DFT results

compound, space group, system, functional, remark, result
SrRh2F11, I4/mcm, -, r2SCAN, -, volume per atom 15.2 Å³/atom
TaNbAgS4, -, "neutral Ta vacancy in a sheet, 28-atom cell, from the pure elements", PET-MAD-S 1.6 (machine-learned potential), -, E_f 4.64 eV
monoclinic RuZnCa2O6, #12, -, r2SCAN, -, principal EFG component V_zz at the Ca site -2.62 ×10²¹ V/m²; η of the EFG at Ca 0.46; magnitude of the Ca quadrupole coupling constant 2.59 MHz; highest-frequency Ca NQR line 0.542 MHz; principal EFG component V_zz at the Zn site -0.94 ×10²¹ V/m²; η of the EFG at Zn 0.62
Ir (111)/1L-ZrS3 junction, -, -, r2SCAN+rVV10, the sheet didn't stay whole, unrelaxed work of separation W_sep 2.28 J/m2; interfacial separation d_int 2.24 angstrom; work function Φ of the contact 5.63 eV; shift of the vacuum level caused by the 2D overlayer -0.685 eV
tetragonal PdRhFe, #107, -, r2SCAN, -, bulk resistivity times mean free path along the axis where the product is largest 16.1 ×10⁻¹⁶ Ω m²; spin polarization P of the electric current 36 %
cubic GaPtZr6, #200, -, r2SCAN, -, CIELAB lightness 87; colour parameter a* -1; CIE 1976 b* coordinate 11; metric chroma C*_ab 11
monoclinic Pb2Br2ICl, #6, -, rVV10, -, volume per atom 36.6 Å³/atom
monoclinic SrSn2Cl6·5H2O, #15, "oxygen antisite on the chlorine site, 8f site at (0.14, 0.17, 0.96), in equilibrium with the host's decomposition products", r2SCAN+rVV10 with HSE06 band edges, -, defect formation energy of the +1 charge state for E_F at the valence band edge 0.34 eV; defect formation energy of the 0 charge state for E_F at the valence band edge 2.04 eV; defect formation energy of the -1 charge state for E_F at the valence band edge 3.28 eV
tetragonal Cs3SeO4F, #140, -, HSE12s, -, calculated lowest direct band-gap energy E_dir 6.556 eV
monoclinic GeTa2O6, #9, "tantalum-site vacancy, Wyck. 4a, frac. coords. 0.16 0.25 0.37", r2SCAN with HSE06 band edges, -, donor level (+/0) above E_v 1.26 eV; donor level (+/0) below E_c 2.04 eV; transition level (3−/5−) above E_v 2.23 eV; transition level (3−/5−) below E_c 1.06 eV
orthorhombic dicalcium aluminate, #69, calculated at 300 K, r2SCAN, -, lattice thermal conductivity κ_L in the a direction 6.2 W m⁻¹ K⁻¹; κ_ph ∥ b 5.2 W m⁻¹ K⁻¹; lattice thermal conductivity along [001] 5.5 W m⁻¹ K⁻¹
I4/mmm NbPd3(112) on R-3 La4Ti3O12(0001), -, -, r2SCAN+rVV10, this method failed a lab check: work of separation, separation work 1.65 J/m2
ZnTe0.9375S0.0625/MgTe0.5S0.5 heterostructure on ZnTe(001), -, -, HSE06 + spin-orbit coupling, -, conduction band step from the first layer to the second layer 0.139 eV; valence band step from the second layer to the first layer 0.924 eV; calculated E_g(first layer) 1.888 eV; calculated E_g(second layer) 2.951 eV
Zr2AuAs4, P-4m2, -, HSE06, -, calculated band-gap energy 0.00 eV
hexagonal Ta2Zr3Ge3, #193, -, r2SCAN, -, density of electronic states at ε_F 0.54 per eV per atom
filled skutterudite Fe4LaAs12, #204, -, r2SCAN, -, ω_p 1.14 eV; root mean square (RMS) electron velocity on the Fermi surface 1.45 ×10⁵ m/s; product of electrical resistivity ρ and carrier mean free path λ 67.9 ×10⁻¹⁶ Ω m²; spin polarization P of the electric current -53 %
tetragonal In8FeLa2, #123, "yttrium incorporated on the lanthanum sublattice, 1 of 8 replaced", HSE06, not the ground state; doubtful: the cell isn't fully relaxed, density of electronic states g(E) within roughly 0.4 eV on either side of the Fermi level 0.388 states/eV per atom; spin polarization P close to the Fermi level -7.62 %; net magnetic moment of the simulation cell (spin only) 10.92 μ_B; maximum spin magnetic moment on a single atom 3.086 μ_B
rhombohedral BiSnAs2, #166, -, r2SCAN+rVV10, -, Sn 5s electron count per atom (filled states) 1.6; occupied Sn 5s band center relative to the Fermi level -6.90 eV; Sn 5p electron count per atom (filled states) 2.1; Bi 6s electron count per atom (filled states) 1.9; occupied Bi 6s band center relative to the Fermi level -10.85 eV; Bi 6p electron count per atom (filled states) 2.6
monoclinic Cd2Mg2TeSe3, #5, "hydrogen interstitial defect, in the growth limit that most favours this defect", r2SCAN+rVV10 with HSE06 band edges, -, defect formation energy of the +1 charge state for E_F at the valence band edge 0.51 eV; defect formation energy of the 0 charge state for E_F at the valence band edge 2.62 eV; defect formation energy of the -1 charge state for E_F at the valence band edge 3.47 eV
tetragonal SnSc8Sb5, #82, "bismuth incorporated on the antimony sublattice (site 1 of 2), 1 of 10 replaced", HISS, "doubtful: the cells may differ in a second way, such as a distortion that only some of them made, so their differences needn't come from the stated change", density of electronic states g(E) within roughly 0.4 eV on either side of the Fermi level 0.757 states/eV per atom
Li19Zr9CN17, Cm, -, r2SCAN, -, density 4.34 g/cm³; energy of cohesion 4.90 eV/atom
monoclinic NpRb2Cs3S6, #12, -, r2SCAN + spin-orbit coupling, -, r²SCAN energy gap with spin-orbit interaction 0.47 eV
Fr2EuCl4, I4/mmm, -, r2SCAN+rVV10, -, principal EFG component V_zz at the Fr site -6.81 ×10²¹ V/m²; η of the EFG at Fr 0.00; principal EFG component V_zz at the Eu site -1.51 ×10²¹ V/m²; η of the EFG at Eu 0.00; magnitude of the Eu quadrupole coupling constant 33.0 MHz; highest-frequency Eu NQR line 9.90 MHz
CuInGeTe3Se, P1, -, HSE06, -, calculated lowest direct band-gap energy E_dir 1.274 eV; m_h* (harmonic average over directions) 0.262 m0
cubic ZnRuZrSc, #216, -, r2SCAN, -, PDOS(E_F) of scandium 3d orbitals per eV per atom of Sc 0.47; PDOS(E_F) of zirconium 4d orbitals per eV per atom of Zr 0.96; PDOS(E_F) of ruthenium 4d orbitals per eV per atom of Ru 0.60; PDOS(E_F) of zinc 3d orbitals per eV per atom of Zn 0.020
LaYTe6, Amm2, -, r2SCAN+rVV10, -, PDOS(E_F) of lanthanum 5d orbitals per eV per atom of La 0.029; PDOS(E_F) of lanthanum 4f orbitals per eV per atom of La 0.027; PDOS(E_F) of yttrium 4d orbitals per eV per atom of Y 0.036; PDOS(E_F) of tellurium 5s orbitals per eV per atom of Te 0.016; PDOS(E_F) of tellurium 5p orbitals per eV per atom of Te 0.23
β-potassium tetrafluoroargentate(II), -, -, r2SCAN, -, E_above_hull 0.0 meV per atom; energy of cohesion 3.46 eV/atom; density 3.59 g/cm³
tetragonal Ga3InBa, #119, biaxially strained by +3% in the (001) plane, rev-vdW-DF2, -, density of electronic states g(E) within roughly 0.2 eV on either side of the Fermi level 0.321 states/eV per atom; E_strain 8.626 meV per atom; ⟨σ_∥⟩ (tension positive) 1.817 GPa
trigonal Zn4MgS5, #156, -, r2SCAN, -, conduction-band effective mass parallel to the ab plane 0.22 m0; electron effective mass along [001] 0.23 m0
orthorhombic RhMn2, #63, -, r2SCAN + spin-orbit coupling, -, magnetocrystalline anisotropy coefficient 0.23 MJ/m³
K4H2ClBr, P2/m, at 2 GPa, PBEsol, -, lowest optical-branch frequency at the BZ center (negative for an imaginary mode) 54.26 1/cm; average electronic part of the relative permittivity 2.755; long-wavelength index of refraction (isotropic average) 1.660
tetragonal GaB4P4Sb, #82, -, MS0, -, average electron effective mass 0.32 m0